First-principles data

HSE06 predicts that Sn2GeI6 in R-3 (carriers: holes) has a minimum effective mass of holes over all directions at the HSE06 level of 0.95 m_0, a maximum effective mass of holes over all directions with the HSE06 hybrid functional of 1.19 m_0, a density of states effective mass of holes calculated with the HSE06 hybrid functional of 1.73 m_0, an assured valence-band density of states effective mass at the HSE06 level of 1.73 m_0, a valence-band Nv*K* at the HSE06 level of 2.0 and an assured p-type complexity factor at the HSE06 level of 2.0.